DFT results

When TiO(SO4) (P4/n) (element: O) is calculated with r2SCAN, initial state alone, the mean initial-state EB(O 1s) is 526.97 eV and the site-to-site spread (max − min) of O 1s binding energies in the initial-state approximation is 1.16 eV.